Simulation summary

Compound; Space group; System; Theory; Remark; Result
BaMg2Cl6 (barium magnesium chloride); P-31m, trigonal; (11-22) facet; r2SCAN meta-GGA; -; surface energy 0.30 J/m²
MnTiO4 (manganese titanium oxide); P42/m, tetragonal; -; r2SCAN+U; -; volume 12.1 Å³ per atom
LaAlTe2; Pm; at 300 K; r2SCAN+rVV10; -; "cubic forces at classical thermal displacements percent of harmonic 19; four phonon percent of heat carrying phonons scattering 8; tunnelling percent of conductivity 1"
non-crystalline Sb0.53Se0.3S0.11Te0.06; -; -; r2SCAN with HSE06's shift; "a learned potential made the glass; this method failed a lab check: Tauc gap, between like materials"; calculated Tauc gap 0.693 eV
CdH2SeBr2; Cmc21, orthorhombic; -; r2SCAN+rVV10; -; "field gradient Vzz (Se) -30.6 ×10²¹ V/m²; field gradient's asymmetry (Se) 0.77; field gradient Vzz (Br) -18.1 ×10²¹ V/m²; field gradient's asymmetry (Br) 0.22; quadrupole coupling size (Br) 135 MHz; highest NQR line (Br) 68.2 MHz"
clinopyroxene MgGeO3; -; -; r2SCAN with HSE06 band edges; -; "p type limit above valence band 1.36 eV; n type limit below conduction band -0.22 eV"
RbNa2BN2; I4/mmm; -; PET-OMAD-S (machine-learned potential); -; "lowest optical phonon at the zone centre (negative if imaginary) 79.65 cm⁻¹; mean lattice thermal conductivity at 300 K 2.374 W/(m K); lattice thermal conductivity across the c axis at 300 K 2.690 W/(m K); lattice thermal conductivity along the c axis at 300 K 1.743 W/(m K); mean lattice thermal conductivity at 300 K with a single isotope of each element 2.375 W/(m K)"
Ce2Ti2O7; Fd-3m; -; r2SCAN+U shifted to the HSE06 gap; -; "direct absorption at 589 nm 0.00 per μm; efficiency of an ideal solar cell 0.5 μm thick by direct absorption 12.2 %"